Calculated properties

When Ir3Fe [Cmcm] (+2% biaxial strain in the (001) plane) is calculated with N12, the magnetic moment is 0.00 μB/atom. We ran r2SCANh+SOC on NaICl2 [P6_3/mmc, No. 194] and found that its computed minimum vertical band gap is 1.971 eV. When TiCu3Al2(10-10) surface [P6_3/mmc, No. 194] (3.5 Å thin film) is calculated with r2SCAN+rVV10, the computed electronic band gap is 0.00 eV. When a CuBr(110)/Ge(110) stack is calculated with r2SCAN+rVV10 with HSE06 band edges (remark: not checked against measurements), the valence band offset (CuBr relative to Ge) is -1.18 eV and the conduction band offset (CuBr relative to Ge) is 0.34 eV. Experiment gives the interface of Ge with CuBr a valence band offset of 0.7 eV (in size, photoemission) and a conduction band offset of 1.6 eV (in size, photoemission). When C19H14BrNO5 [P2_1, No. 4] is calculated with r2SCAN+rVV10, the computed smallest direct gap is 2.92 eV. We ran DFT (r2SCAN) on Ca3AuSn3Ge2 [P-62m, No. 189] and found that its cell volume per atom is 24.6 Å³ per atom. We ran DFT (r2SCAN) on BiBS3O12 [C2/c] and found that its density-of-states mass of conduction electrons is 7.1 m0, its N_C (300 K) is 4.7e+20 per cm³, its gap to the next-higher conduction band is 0.00 eV, its m_h* is 27 m0, its hole density-of-states effective mass is 14 m0 and its N_V (300 K) is 1.4e+21 per cm³. We ran r2SCAN+rVV10 on a-Si19.5Al8.3La6.5B1.8O63.9 (remark: a learned potential made the glass; this method failed its lab check; its conductivities tend to be low) and found that its vibrational thermal conductivity at 100 K in the Allen–Feldman model is 0.381 W/mK, its vibrational thermal conductivity at 150 K in the Allen–Feldman model is 0.523 W/mK, its vibrational thermal conductivity at 200 K in the Allen–Feldman model is 0.623 W/mK, its vibrational thermal conductivity at 250 K in the Allen–Feldman model is 0.695 W/mK, its vibrational thermal conductivity at 400 K in the Allen–Feldman model is 0.823 W/mK and its vibrational thermal conductivity at 500 K in the Allen–Feldman model is 0.868 W/mK. We ran r2SCAN+rVV10 on Ba2CeHgSe5 [Cmc2_1, No. 36] and found that its energy above the hull (EAH) is 0.0 meV/atom, its cohesive energy is 4.34 eV atom⁻¹, its D_calc is 6.25 g/cm³ and its E_form (SOC) is -1.790 eV atom⁻¹. When Ir2AuSn4 [R-3m, No. 166] is calculated with DFT (r2SCAN), the ⟨ε_2^inter⟩ (800–2500 nm) is 27. We ran r2SCAN+rVV10 on cesium tetrabromoaluminate [Pnma, No. 62] and found that its electron effective mass along b is 0.35 m0, its electron effective mass along the c axis is 0.41 m0 and its electron effective mass along a is 0.43 m0. We ran r2SCAN+rVV10 on Na3Y2ScSe6 [C2/m, No. 12] (T/K = 300) and found that its median mean free path Λ of thermal energy carriers is 18 nm, its median group velocity of heat-carrying phonons is 2.0 km/s and its κ-weighted median phonon relaxation time is 9.2 ps. When Tl2BaMo2O8 [R-3m, No. 166] is calculated with DFT (r2SCAN), the r2SCAN band gap before spin-orbit correction is 3.94 eV. We ran r2SCAN+U+rVV10 on NaTl2CrBr6 [P2_1/c, No. 14] and found that its EFG V_zz (Na) is -0.122 ×10²¹ V/m², its asymmetry parameter η of the Na EFG tensor is 0.33, its absolute value of the nuclear quadrupole coupling constant of sodium is 0.307 MHz, its maximum sodium nuclear quadrupole resonance (NQR) frequency is 0.157 MHz, its EFG V_zz (Tl) is -4.03 ×10²¹ V/m² and its asymmetry parameter η of the Tl EFG tensor is 0.72. We ran hybrid DFT (HSE06) on substitutional Al on the Ge or Si site at the SiO2/Si0.75Ge0.25(001) heterointerface (1.66×10¹⁴ atoms/cm²) (remark: energies inside the insulator are largely the cost of charging the slab; an idealized interface; this method failed its lab check) and found that its energy change on moving the impurity from the main interface site to the Si site in the bulk of Si0.75Ge0.25 is 0.90 eV and its E(Si site, 1st atomic layer of Si0.75Ge0.25) − E(main interface site) is 0.00 eV. When Ta3Ni4 [I4/mmm, No. 139] ((110)-plane biaxial strain: -1.6%) is calculated with EAM (force field) (remark: doubtful: it relaxed to a cell whose proportions differ from the given one's by over 8%), the energy relative to the unstrained structure is 6.432 meV/atom and the average in-plane stress (tensile positive) is -4.929 GPa. When PdBi2 in contact with diamond(111) is calculated with r2SCAN with HSE06 band edges (remark: this method failed its lab check), the φ_Bn is 4.25 eV and the φ_Bp is 1.05 eV. We ran PBEsol+DMFT on Ti6C3O2 [C2/m] and found that its largest long-lived d-shell local moment in the paramagnetic state is 0.068 μB, its largest equal-time local magnetic moment of any d shell is 1.535 μB and its mass enhancement factor is 1.160. When the neutral V(Cd) defect (site 1 of 4) in Cd4Zn3S4Se3 [R3m, No. 160] (supercell size: 42 atoms) is calculated with DFT (PBEsol) (remark: doubtful: the moment doesn't fit the electron count, so bands are partly filled on this k-mesh), the net spin magnetic moment per cell is 0.717 μB and the maximum local spin moment is 0.096 μB. We ran DFT (r2SCAN) on Zn4MnSe5 [P3m1, No. 156] and found that its energy separation to the next valence band of the same spin is 0.11 eV. We ran DFT (r2SCAN) on Rh3Zn [Imm2, No. 44] and found that its density of electronic states g(E) within roughly 0.2 eV on either side of the Fermi level is 0.654 states/eV per atom and its Fermi-surface average of v_F is 4.437 10⁵ m/s. When Ca2CdPSb [Cmc2_1, No. 36] is calculated with DFT (r2SCAN), the cell volume per atom is 27.1 Å³ per atom. When Bi2O2Se(103) grown on MgB7(010) is calculated with r2SCAN+rVV10, the work of separation per unit area is 2.31 J/m2, the shortest nearest-neighbor distance across the interface is 1.41 Å and the interfacial dipole energy is 0.70 eV. We ran DFT (PBEsol) on MoNb2CN2 [I4/mmm, No. 139] and found that its elastic stiffness constant C33 is 586.3 GPa, its elastic stiffness constant C44 is 102.6 GPa, its free-carrier plasma energy averaged over all directions is 8.164 eV, its intraband plasma frequency ω_p (E ∥ ab) is 8.751 eV, its c-axis Drude plasma frequency is 6.841 eV and its directionally averaged resistivity–mean free path product is 5.649 10⁻¹⁶ Ω m².